Computed values

Sr3Ru2O7 (space group I4/mmm), (101) surface, ending in half a plane of Sr over O, Sr and O by r2SCAN -> E_vac − EF 2.8 eV
(101) Bi1 O2 Pr2 surface (space group I4/mmm), top layer a half-occupied layer of Bi, then O by r2SCAN -> E_vac − EF 3.8 eV
(010) Pt5 W1 surface (space group Cmmm), 11.7 Å film by PBEsol -> E_vac − EF 5.2 eV
TiPd4 (space group I4/m), (001) surface, 5.8 Å film by HSE06 -> E_vac − EF 4.3 eV
CuZn (space group P213), (100) surface by r2SCAN -> E_vac − EF 4.5 eV
(303̄1) Cu2 Ga3 Y1 surface (space group P6/mmm) by r2SCAN+rVV10 -> E_vac − EF 4.2 eV
(001) Pd1 Si3 Sr1 surface (space group I4mm), top layer a half-occupied layer of Sr, then Si by r2SCAN -> E_vac − EF 2.5 eV
Rh1 Sb1, (001)-oriented film, about 10 Å thick, with As for the outermost Sb by HSE06 -> E_vac − EF 5.0 eV
(101̄0) C3 Re1 W2 surface (space group P6̄2c) by PBEsol -> E_vac − EF 4.9 eV
(001) Ge2 S1 Te2 surface (space group Cmc2₁), top layer Te, then Ge by r2SCAN+rVV10 -> E_vac − EF 4.5 eV
(011̄2) C4 N1 Sc8 surface (space group R3̄m), top layer Sc, then Sc₂C₂ by r2SCAN -> E_vac − EF 3.2 eV
Hf4SbAsP2 (space group P-6m2), (11-20) surface, 5.6 Å film by HSE06 -> E_vac − EF 4.0 eV
Mn3Pd7 (space group C2/m), (001) surface, ending in Mn over Pd and Pd by r2SCAN -> E_vac − EF 4.2 eV
(001) Ba1 Ga1 Ru1 Zn2 surface (space group P4/mmm), top layer BaGa, then RuZn₂ by r2SCAN -> E_vac − EF 2.9 eV
TiAu2 (space group I4/mmm), (101) surface, ending in half a plane of Ti over Au by r2SCAN -> E_vac − EF 3.4 eV
(112̄0) Ag3 Al1 surface (space group P6̄m2), 5.8 Å film by HISS -> E_vac − EF 3.9 eV